DFT (r2SCAN) run on Ca₃In₂Sn₄ [C2/m], recoil-free γ-ray resonance absorption by tin-119 finished: average isomer shift relative to CaSnO₃ or SnO₂ = 2.10 mm/s
hybrid DFT (HSE06) run on Ba₂SnTe₂Se₂ [P2₁/m], (010) surface plane, Se termination above Ba₂SnTe₂, from the bulk band edges finished: surface electron affinity = 4.11 eV
r2SCAN+rVV10 run on tetragonal MoSi₂(110)/trigonal Pr₂O₂S(0001) stack, coincidence cell 4 (remark: this method failed a lab check: work of separation) finished: work of separation = 1.20 J m⁻²
DFT (r2SCAN) run on La2Pt5Zn3 [Ibam] finished: Vzz(La) = -1.51 ×10²¹ V/m², magnitude of the La quadrupole coupling constant = 7.52 MHz
HSE06 + spin-orbit coupling run on junction between GaSb and AlAs₀.₃₁₂₅Sb₀.₆₈₇₅ on AlAs₀.₃₁₂₅Sb₀.₆₈₇₅(001) finished: conduction band offset Ec(AlAs₀.₃₁₂₅Sb₀.₆₈₇₅) − Ec(GaSb) = 0.153 eV, valence band offset Ev(GaSb) − Ev(AlAs₀.₃₁₂₅Sb₀.₆₈₇₅) = 0.671 eV, theoretical band gap Eg of GaSb = 0.671 eV, theoretical band gap Eg of AlAs₀.₃₁₂₅Sb₀.₆₈₇₅ = 1.50 eV
DFT (r2SCAN) run on Co₄H [Pm3̄m] finished: maximum atomic magnetic moment μ_max = 2.15 Bohr magnetons, net magnetization = 1.79 T, Fermi-level spin polarization magnitude = 74 %, FM stabilisation energy against the most favourable competing order = 117 meV per magnetic atom
r2SCAN+rVV10 with HSE06 band edges run on film of InSe(0001) [P6₃/mmc] on trigonal BaMg₂P₂(0001) finished: valence band offset Ev(InSe) − Ev(BaMg₂P₂) = -1.06 eV, conduction band offset Ec(InSe) − Ec(BaMg₂P₂) = -1.69 eV
DFT (r2SCAN) run on Mo₅Mn₅Si₆ [Amm2] finished: Mo 4d PDOS at EF (states/eV/Mo atom) = 0.82, Mn 3d PDOS at EF (states/eV/Mn atom) = 0.60, Si 3p PDOS at EF (states/eV/Si atom) = 0.11
DFT (r2SCAN) run on MAX-phase Zr₂GaC finished: magnitude of the Ga quadrupole coupling constant = 71.8 MHz, Ga NQR frequency ν_NQR (highest line) = 35.9 MHz, Vzz(C) = 0.20 ×10²¹ V/m², asymmetry parameter η of the C EFG tensor = 0.00
DFT (r2SCAN) run on TiO [P6̄m2] finished: mean density of states in a window of roughly ±0.2 eV centred on EF = 0.029 states/eV per atom
r2SCAN + spin-orbit coupling run on α-AgSbS₂ [C2/c], p-type conduction finished: Seebeck coefficient α for a doping density of 1e+18/cm³ at 900 K = 780 μV K⁻¹, Seebeck coefficient α for a doping density of 1e+19/cm³ at 900 K = 583 μV K⁻¹, Seebeck coefficient α for a doping density of 1e+20/cm³ at 900 K = 385 μV K⁻¹, Seebeck coefficient α for a doping density of 1e+21/cm³ at 900 K = 190 μV K⁻¹
SevenNet-0 (machine-learned potential) run on Hf₃TaN [Pm3̄m] finished: cell volume per atom = 18.3 Å³/atom
r2SCAN+SOC run on SrAgTeF [P4/nmm], (100) surface, 10.7 Å film finished: theoretical energy gap = 1.06 eV
DFT (r2SCAN) run on Fe₂Pd₂Au [C2/m] finished: heat of formation = -0.09 eV per atom
SCAN run on Ni8B3C [P422] finished: theoretical energy gap = 0.00 eV
DFT (r2SCAN) run on PdGa5 [I4/mcm] finished: Pd 4d orbital occupancy per atom = 9.2, mean energy of the filled palladium 4d states measured from the Fermi level = -4.42 eV, Ga 4s orbital occupancy per atom = 1.1, mean energy of the filled gallium 4s states measured from the Fermi level = -6.11 eV, Ga 4p orbital occupancy per atom = 1.9, mean energy of the filled gallium 4p states measured from the Fermi level = -4.18 eV
HSE06 + spin-orbit coupling run on Sc₂O₂Te [I4/mmm] finished: Seebeck coefficient α at room temperature without doping = 526 μV K⁻¹, Seebeck coefficient α at 600 K without doping = 306 μV K⁻¹, Seebeck coefficient α at 900 K without doping = 232 μV K⁻¹
r2SCAN+rVV10 run on CsKPbCl₆ [P312] finished: heat of formation = -1.55 eV per atom
DFT (r2SCAN) run on YCu2AgP2 [P-3m1] finished: plasma frequency = 2.44 eV, Fermi-surface rms average of vF = 6.76 ×10⁵ m/s, ρλ = 57.2 ×10⁻¹⁶ Ω m², lowest Drude plasma frequency = 2.23 eV, largest principal plasma frequency = 2.53 eV, ρ0λ along the best axis = 51.1 ×10⁻¹⁶ Ω m²
DFT (r2SCAN) run on Ta₃CoAl₂C [Fd3̄m] finished: Ta 5d PDOS at EF (states/eV/Ta atom) = 0.47, Co 3d PDOS at EF (states/eV/Co atom) = 0.87, Al 3p PDOS at EF (states/eV/Al atom) = 0.073, C 2p PDOS at EF (states/eV/C atom) = 0.099
DFT (r2SCAN) run on SrIr2In2 [P21/m] finished: resistivity–mean free path product along the worst axis = 45.5 ×10⁻¹⁶ Ω m²
r2SCAN+U run on SrTi₃(BO₃)₄ [C2] finished: elastic constant C11 = 206 GPa, elastic constant C12 = 167 GPa, elastic constant C13 = 118 GPa, elastic constant C22 = 319 GPa, elastic constant C23 = 91.3 GPa, elastic constant C33 = 252 GPa
PBE0 run on InGaZnO₄ [P2/m], fluorine-fluorine pair (Fᵢ–F(O)), ordered arrangement of the alloy atoms (remark: F_i can rearrange into a lower defect) finished: association energy (F(O)⁺ + Fᵢ⁰ -> (F(O)-Fᵢ)⁺, positive if bound) = 0.45 eV, association energy (F(O)⁺ + Fᵢ⁻ -> (F(O)-Fᵢ)⁰, positive if bound) = 0.88 eV
DFT (r2SCAN) run on Pd5GeSb [P4/mmm] finished: nearest-neighbour bond length d(Pd–Ge) = 2.50 angstrom, nearest-neighbour bond length d(Pd–Sb) = 2.84 angstrom
PBEsol+DMFT run on MoPt2-type VPt₂, -2.25% biaxial strain parallel to (010) finished: largest screened d-shell local moment in the paramagnetic phase = 0.259 Bohr magnetons, maximum equal-time d-shell moment = 1.891 Bohr magnetons, quasiparticle mass enhancement factor m*/mb = 1.233
r2SCAN+U run on MgFe₂PdO₆ [R3], T = 600 K finished: cubic anharmonic force as a percentage of the harmonic force at classical thermal displacements = 21, percentage of the inverse lifetime of heat-carrying phonons due to four-phonon collisions = 7, coherences' conductivity κC as a percentage of total lattice thermal conductivity = 8
r2SCAN+rVV10 with HSE06 band edges run on 1L-InSe/1L-BiOBr (remark: this method failed a lab check: barrier for holes) finished: valence band offset Ev(BiOBr) − Ev(InSe) = -1.469 eV
DFT (PBEsol) run on CuPS₃ [P4₂/mnm], pressure: 6 GPa finished: wavenumber of the lowest-lying optical phonon at the Brillouin zone centre (negative if imaginary) = 42.48 1/cm
r2SCAN with HSE06 band edges run on CuPt-ordered GaAlAs₂ finished: p-type limit of EF − EV = -0.52 eV, n-type doping limit (E_CBM − EF) = -0.33 eV
DFT (r2SCAN) run on PrPdAl [P-62m] finished: mean Pr Bader volume = 20.9 Å³, mean Pd Bader volume = 27.7 Å³, mean Al Bader volume = 16.0 Å³
PET-MAD-S 1.6 (machine-learned potential) run on Hf₂Ta₃As₄ [Cm] finished: heat of formation = -0.66 eV per atom
DFT (r2SCAN) run on Pd₆PtAu₂ [C2/m] finished: Pd 4d PDOS at EF (states/eV/Pd atom) = 1.21, Pt 5d PDOS at EF (states/eV/Pt atom) = 1.55, Au 5d PDOS at EF (states/eV/Au atom) = 0.26